tetragonal magnesium fluoride (100)/rhombohedral zinc carbonate (10-14) by r²SCAN+rVV10 -> work of interfacial separation 0.61 J/m2, shortest nearest-neighbor distance across the interface 2.04 angstrom, interface dipole 0.55 eV
R-3m Ba3P2O8(0001) on F-43m InSb(111)A by r²SCAN+rVV10 -> work of interfacial separation 0.44 J/m2, shortest nearest-neighbor distance across the interface 2.25 angstrom, interface dipole -1.94 eV
monoclinic hafnium triselenide (001)/rhombohedral GST124(0001) by r²SCAN+rVV10 -> work of interfacial separation 0.31 J/m2, shortest nearest-neighbor distance across the interface 3.79 angstrom, interface dipole 0.28 eV
tetragonal silver aluminum selenide (110)/tetragonal silver gallium selenide (110), lattice match 3 by r²SCAN+rVV10 -> work of separation (WoS) 0.50 J/m2, distance between the closest film and substrate atoms 2.40 angstrom, interface dipole 0.06 eV